crystal & symmetry & functional & result \\
\hline
Hf$_4$Ti$_4$BiAsSb$_2$ & Amm2 & optB88-vdW & cell volume V (Z = 2) 484.3 Å³; volume per atom 20.18 Å³ \\
AgAlGeSe2S2 & C2 & HSE06 & unit cell volume 335.7 Å³; number of formula units Z 2; volume per atom 23.98 Å³ \\
Ta$_4$V$_4$Fe$_3$Co & P4/nbm & MACE-MPA-0 (machine-learned potential) & unit cell volume 338.6 Å³; number of formula units Z 2 \\
Cs$_4$PtH$_4$ & I4/mmm & r²SCAN & cell volume 522.0 Å³; number of formula units Z 2 \\
CdHgSSe & P3m1 & PBE & cell volume 113.2 Å³; number of formula units Z 1 \\
MnCuGa & P$\bar{6}$m2 & PET-OMat-S (machine-learned potential) & unit cell volume 40.58 Å³; number of atoms in the cell 3; volume per atom 13.53 Å³ \\
Ba$_5$Mg & P$\bar{6}$2m & HISS & unit-cell volume (6 atoms) 349.9 Å³ \\
ordered HfI$_{0.5}$Br$_{1.5}$ & Pmn2$_1$ & r²SCAN+rVV10 & cell volume V (12 atoms) 322.4 Å³ \\
gallium monochloride & C2/m & PET-OMAD-S+D3(BJ) (machine-learned potential) & volume of the unit cell (Z = 4) 202.4 Å³ \\
barium hexaboride & Pm$\bar{3}$m & PET-OMAD-S+D3(BJ) (machine-learned potential) & conventional cell volume (Z = 1) 74.98 Å³ \\
alpha-manganese molybdate & C2/m & RPBE & cell volume V 730.6 Å³; number of formula units Z 8 \\
TmPtCu$_3$In & R3m & r²SCAN & unit cell volume (hexagonal axes) 283.7 Å³; number of atoms in the cell 18 \\
AgIO3 & R3m & LDA & conventional cell volume (hexagonal axes, Z = 3) 227.9 Å³; volume per atom 15.19 Å³ \\
BeAl6O10 & P21/c & SCAN & volume of the unit cell 1170 Å³; number of formula units Z 8 \\
Ga2MoO6 & P2/c & r²SCAN & volume of the conventional unit cell 807.1 Å³; number of atoms in the cell 72; volume per atom 11.21 Å³ \\
CMo$_2$ & P$\bar{3}$m1 & HSE06 & unit cell volume (Z = 1) 36.74 Å³; volume per atom 12.25 Å³ \\
ScInSnAl & Pmmm & HSE06 & volume of the conventional unit cell (4 atoms) 85.67 Å³ \\
CuSc$_4$C$_2$S & P$\bar{6}$m2 & r²SCAN & unit cell volume 124.6 Å³; number of formula units Z 1 \\
AlB2-type niobium diboride & - & SCAN & unit cell volume (Z = 1) 27.46 Å³ \\
ordered Cs$_{0.5}$Rb$_{0.5}$LaO$_2$ & P$\bar{6}$m2 & MS-PBEl & unit cell volume 167.2 Å³; number of atoms in the cell 8; volume per atom 20.91 Å³ \\
CaBePH & P3m1 & SevenNet-0 (machine-learned potential) & unit cell volume (Z = 1) 55.08 Å³ \\
In2AlSb3 & I-4m2 & PBEsol & unit cell volume (Z = 2) 393.0 Å³; volume per atom 32.75 Å³ \\
Pb2O3 & P21/c & r²SCAN & unit-cell volume (Z = 4) 313.2 Å³ \\
ScNiGa & Pnma & r²SCAN & unit cell volume 186.4 Å³; number of atoms in the cell 12; volume per atom 15.53 Å³ \\
CsSnCO3F & P-6m2 & PBEsol & cell volume V (Z = 1) 120.4 Å³ \\
TiMoPtCu & Pmmm & r²SCAN & unit cell volume (Z = 1) 57.55 Å³ \\
Mg3CdTe4 & P-4m2 & r²SCAN+rVV10 & cell volume 269.4 Å³; number of atoms in the cell 8 \\
PtNi$_3$Al$_4$ & Pm & PBEsol & unit cell volume 101.1 Å³; number of formula units Z 1 \\
CaCuO$_2$Br & Cmcm & r²SCANh & unit cell volume 343.2 Å³; number of formula units Z 4 \\
Ga2AlSb3 & I-4m2 & r²SCAN+rVV10 & unit cell volume 344.3 Å³; number of atoms in the cell 12 \\
Mg$_3$SiS & Imma & MACE-MPA-0 (machine-learned potential) & cell volume 439.3 Å³; number of atoms in the cell 20 \\
Sr$_2$Mg$_2$GaSn & Pmc2$_1$ & LDA & unit cell volume 321.0 Å³; number of atoms in the cell 12 \\